Within rVV10, molybdenum trioxide-II (+1.5% uniaxial strain along [001], other dimensions held) is found to have a softest optical mode frequency at q = 0 (negative if unstable) of 88.65 cm⁻¹. Within DFT-PBEsol, LaAg$_4$In$_2$ (I4/mmm) is found to have a softest optical mode frequency at q = 0 (negative if unstable) of 51.12 cm⁻¹, a 300 K lattice-scattering resistivity in the basal plane of 24.51 μΩ·cm, an e-ph resistivity at 300 K (I ∥ c) of 17.91 μΩ·cm, an electron-phonon coupling strength λ of 0.367 and a mean free path l$_e$ of conduction electrons at 300 K of 8.256 nm. Within DFT (LDA), CaNi$_2$InZn$_2$ (P$\bar{3}$m1) is found to have a softest optical mode frequency at q = 0 (negative if unstable) of 101.3 cm⁻¹. SnO (tin monoxide) (Pca2$_1$) (at 4 GPa) was studied in rVV10, where its softest optical mode frequency at q = 0 (negative if unstable) equals 37.26 cm⁻¹. Within PET-OMAD-S (machine-learned potential), Cd2AsI (I-42d) is found to have a softest optical mode frequency at q = 0 (negative if unstable) of 28.03 cm⁻¹. Within DFT (r2SCAN), Ba$_2$F$_2$ClBr (P4mm) is found to have a softest optical mode frequency at q = 0 (negative if unstable) of 76.90 cm⁻¹, a direction-averaged lattice contribution to the thermal conductivity at 300 K of 1.931 W m-1 K-1, a lattice thermal conductivity perpendicular to the c axis at 300 K of 2.223 W m-1 K-1, a lattice thermal conductivity in the c direction at 300 K of 1.346 W m-1 K-1 and an isotropic average of the lattice thermal conductivity tensor at 300 K in the absence of isotopic disorder of 1.938 W m-1 K-1. Within PET-OMAD-S+D3(BJ) (machine-learned potential), Al5P4As (I-4m2) is found to have a softest optical mode frequency at q = 0 (negative if unstable) of 78.36 cm⁻¹, a direction-averaged lattice contribution to the thermal conductivity at 300 K of 39.74 W m-1 K-1, a lattice thermal conductivity perpendicular to the c axis at 300 K of 46.76 W m-1 K-1 and an isotropic average of the lattice thermal conductivity tensor at 300 K in the absence of isotopic disorder of 39.74 W m-1 K-1. Within hybrid DFT (HSE06), Ba$_2$AuCu (R3m) is found to have a softest optical mode frequency at q = 0 (negative if unstable) of 48.08 cm⁻¹. Within PET-MAD-S 1.6+D3(BJ) (machine-learned potential), ordered Sc$_{0.5}$In$_{0.5}$N (R3m) (-0.5% biaxial strain in the (0001) plane) is found to have a softest optical mode frequency at q = 0 (negative if unstable) of 103.7 cm⁻¹, a direction-averaged lattice contribution to the thermal conductivity at 300 K of 64.63 W m-1 K-1, a lattice thermal conductivity perpendicular to the c axis at 300 K of 75.09 W m-1 K-1, a lattice thermal conductivity in the c direction at 300 K of 43.71 W m-1 K-1 and an isotropic average of the lattice thermal conductivity tensor at 300 K in the absence of isotopic disorder of 64.95 W m-1 K-1. CsTlTeSe4 (Cm) was studied in DFT-PBEsol, where its softest optical mode frequency at q = 0 (negative if unstable) equals 28.69 cm⁻¹. YAlPAs (R3m) was studied in r2SCAN+D3(BJ)-ATM, where its softest optical mode frequency at q = 0 (negative if unstable) equals -26.64 cm⁻¹, its direction-averaged optical dielectric constant equals 7.922 and its directionally averaged long-wavelength refractive index equals 2.815. Within r2SCAN+D3(BJ)-ATM, Sn3GeO8 (P-4m2) is found to have a softest optical mode frequency at q = 0 (negative if unstable) of 53.64 cm⁻¹, a direction-averaged optical dielectric constant of 3.784, a directionally averaged long-wavelength refractive index of 1.945 and a double refraction (n$_e$ − n$_o$) of 0.021. Na$_2$SnTeO$_6$ (R3) (+2% uniaxial strain along [0001]) was studied in DFT-PBEsol, where its softest optical mode frequency at q = 0 (negative if unstable) equals 134.7 cm⁻¹, its direction-averaged optical dielectric constant equals 3.313, its directionally averaged long-wavelength refractive index equals 1.820 and its double refraction (n$_e$ − n$_o$) equals -0.228. CaSrF2 (R-3m) was studied in hybrid DFT (HSE06), where its softest optical mode frequency at q = 0 (negative if unstable) equals 90.75 cm⁻¹. Within PET-MAD-S 1.6 (machine-learned potential), NaLiZn$_2$I$_6$ (Cm) is found to have a softest optical mode frequency at q = 0 (negative if unstable) of 26.48 cm⁻¹. NbIrZn (P-6m2) was studied in DFT (LDA), where its softest optical mode frequency at q = 0 (negative if unstable) equals 36.77 cm⁻¹.